| Compound | Symmetry | Theory | B_0 [GPa] |
|---|---|---|---|
| C12H8O3 | P-1 | r²SCAN+rVV10 | 14 |
| Ge2Sb2Se5 | P-3m1, no. 164 | r²SCAN+rVV10 | 33 |